Calculated properties

We ran r²SCAN+rVV10 on Be₃SiSb₂Te₂ [P4̄m2] (temperature: 300) and found that its r2SCAN BTE lattice thermal conductivity along c at 300 K is 44.39 W m-1 K-1.
We ran r²SCAN+rVV10 on InGa₃S₄ [Pnma] (temperature: 300) and found that its r2SCAN BTE lattice thermal conductivity along c at 300 K is 3.27 W m-1 K-1.
When GaAlO₃ [R3̄] (temperature: 300, grain: 20) is calculated with r²SCAN, the r2SCAN BTE lattice thermal conductivity along c at 300 K is 17.47 W m-1 K-1.
We ran r²SCAN+rVV10 on TlTaW₂Se₆ [P6̄2m] (temperature: 300) and found that its r2SCAN BTE lattice thermal conductivity along c at 300 K is 0.69 W m-1 K-1.
When MgZnS2 [Pna21] (temperature: 300) is calculated with r²SCAN+rVV10, the r2SCAN BTE lattice thermal conductivity along c at 300 K is 13.48 W m-1 K-1.
When AgAuGaAlTe₄ [I4̄] (temperature: 300) is calculated with r²SCAN, the r2SCAN BTE lattice thermal conductivity along c at 300 K is 0.36 W m-1 K-1.
When Mg4ZnO5 [I4/m] (temperature: 300) is calculated with r²SCAN, the r2SCAN BTE lattice thermal conductivity along c at 300 K is 18.69 W m-1 K-1.
We ran r²SCAN+rVV10 on Si3As4 [I-42m] (temperature: 300) and found that its r2SCAN BTE lattice thermal conductivity along c at 300 K is 19.50 W m-1 K-1.
We ran r²SCAN on Cs2SnO3 [Cmcm] (temperature: 300) and found that its r2SCAN BTE lattice thermal conductivity along c at 300 K is 2.28 W m-1 K-1.
We ran r²SCAN+rVV10 on AlGe₂Si₂As [Pmn2₁] (temperature: 300) and found that its r2SCAN BTE lattice thermal conductivity along c at 300 K is 70.21 W m-1 K-1 and its relative increase in κ_ph at T = 300 K with all elements monoisotopic (r²SCAN including dispersion forces) is 19.0 %.
When Mg₂HgSe₃ [Cmc2₁] (temperature: 300) is calculated with r²SCAN, the r2SCAN BTE lattice thermal conductivity along c at 300 K is 1.83 W m-1 K-1.
When GaAl₄N₅ [Imm2] (temperature: 300, grain: 20) is calculated with r²SCAN, the r2SCAN BTE lattice thermal conductivity along c at 300 K is 110.73 W m-1 K-1.
We ran r²SCAN+rVV10 on HgTe₆ [C2] (temperature: 300) and found that its r2SCAN BTE lattice thermal conductivity along c at 300 K is 1.01 W m-1 K-1.
We ran r²SCAN on ErLuO₂(O₂) [Cm] (temperature: 300) and found that its r2SCAN BTE lattice thermal conductivity along c at 300 K is 17.05 W m-1 K-1 and its r2SCAN isotope effect P = (κ_pure − κ_nat)/κ_nat on the lattice thermal conductivity at 300 K is 0.5 %.